DFT results

Calculations on ordered CdSe0.75Te0.25 (Pmmm, #47) with PET-MAD-S 1.6 (machine-learned potential) yield a conventional cell volume (8 atoms) of 194.4 Å³ and a volume per atom of 24.30 Å³.

With r²SCAN+rVV10, we obtain for NiIn24Si11S36 (P1, #1) a cell volume V (72 atoms) of 1780 Å³.

Calculations on LiCrMo2O8 (P2, #3) with r²SCAN+U yield a unit-cell volume (12 atoms) of 126.5 Å³ and a volume per atom of 10.54 Å³.

With GGA-PBEsol, we obtain for KOs2S6 (Fd-3m, #227) a unit-cell volume of 1667 Å³ and a number of atoms in the cell of 72.

With MACE-MPA-0 (machine-learned potential), we obtain for Lu2MoN2O2 (P-6m2, #187) a cell volume of 99.15 Å³, a number of atoms in the cell of 7 and a volume per atom of 14.16 Å³.

With DFT-LDA, we obtain for MgZnO2 (P4/mmm, #123) a unit cell volume of 36.95 Å³ and a number of formula units Z of 1.

Calculations on Nb2S3Se (P3m1, #156) with PBE+D3(BJ) yield a conventional cell volume of 116.1 Å³, a number of formula units Z of 1 and a volume per atom of 19.34 Å³.

With HSE06 hybrid DFT, we obtain for TiCoPtAl (F222, #22) a cell volume V (16 atoms) of 215.5 Å³ and a volume per atom of 13.47 Å³.

With r2SCAN meta-GGA, we obtain for K3ScZr2S6 (C2/m, #12) a cell volume V of 544.1 Å³, a number of atoms in the cell of 24 and a volume per atom of 22.67 Å³.

Calculations on Na2La2O2Br5 (C2/m, #12) with r2SCAN meta-GGA yield a conventional cell volume of 1110 Å³ and a number of formula units Z of 4.

Calculations on InTa2S4 (Imm2, #44) with r2SCAN meta-GGA yield a cell volume of 310.2 Å³ and a number of formula units Z of 2.

With PET-MAD-S 1.6 (machine-learned potential), we obtain for ordered In0.5Al0.5BN2 (R3m, #160) a unit cell volume (hexagonal axes, 24 atoms) of 222.4 Å³.

With r2SCAN meta-GGA, we obtain for TbAc2InO6 (P21/c, #14) a cell volume V (Z = 2) of 309.2 Å³.

With GGA-PBEsol, we obtain for Hf3ZrS8 (I-42m, #121) a volume of the unit cell of 478.1 Å³ and a number of formula units Z of 2.

With r²SCAN+rVV10, we obtain for NaCl-type magnesium selenide a cell volume (Z = 4) of 162.3 Å³ and a volume per atom of 20.29 Å³.

With GGA-PBEsol, we obtain for Ba3HfTiSnO9 (P3m1) a cell volume of 203.6 Å³ and a number of formula units Z of 1.

With GFN1-xTB (tight binding), we obtain for ordered Si0.5Sn0.5 (P-3m1, #164) a cell volume V (4 atoms) of 105.5 Å³ and a volume per atom of 26.37 Å³.

With HSE06 hybrid DFT, we obtain for SrCaSn (Pnma, #62) a unit cell volume (12 atoms) of 422.3 Å³.

Calculations on manganese(II) metavanadate (MnV2O6) (C2/m, #12) with r²SCAN+U yield a volume of the conventional unit cell (18 atoms) of 234.9 Å³ and a volume per atom of 13.05 Å³.

Calculations on LiBO2 (C2) with r²SCAN+rVV10 yield a conventional cell volume of 188.9 Å³ and a number of formula units Z of 6.

With MACE-MPA-0 (machine-learned potential), we obtain for InAl2As3 (I-4m2, #119) a unit cell volume (12 atoms) of 303.2 Å³ and a volume per atom of 25.26 Å³.

Calculations on BaAg3Ga (I4mm, #107) with OFR2 yield a volume of the conventional unit cell of 232.6 Å³ and a number of formula units Z of 2.

Calculations on Al3P2As (P-4m2, #115) with r2SCAN meta-GGA yield a volume of the conventional unit cell (12 atoms) of 255.0 Å³ and a volume per atom of 21.25 Å³.

Calculations on C9H6FNO3S (P-1, #2) with rVV10 yield a conventional cell volume (Z = 2) of 438.6 Å³ and a volume per atom of 10.44 Å³.

With SevenNet-0 (machine-learned potential), we obtain for yttrium monoaluminate (YAlO3) (R-3c, #167) a unit-cell volume (hexagonal axes) of 312.3 Å³ and a number of atoms in the cell of 30.

With PET-MAD-S 1.6 (machine-learned potential), we obtain for ordered Hf0.5Ti0.5Si2 (Amm2, #38) a unit cell volume (12 atoms) of 181.5 Å³.

Calculations on Sn4MgZnO6 (Pm, #6) with HSE06 hybrid DFT yield a volume of the unit cell of 235.5 Å³ and a number of formula units Z of 1.

With r2SCAN meta-GGA, we obtain for ErY3Cu4Ge4 (P63mc, #186) a volume of the conventional unit cell of 454.6 Å³, a number of atoms in the cell of 24 and a volume per atom of 18.94 Å³.

With r2SCAN meta-GGA, we obtain for NbPt (P2/m) a conventional cell volume of 97.17 Å³ and a number of formula units Z of 3.

With GGA-PBEsol, we obtain for La3YSe4 (Pm-3m, #221) a unit-cell volume (8 atoms) of 210.4 Å³.

Calculations on MoCuAl (Fmmm) with r2SCAN meta-GGA yield a cell volume V of 339.3 Å³ and a number of formula units Z of 8.

Calculations on CaMg2PBi (P3m1, #156) with WC yield a conventional cell volume (Z = 1) of 127.7 Å³.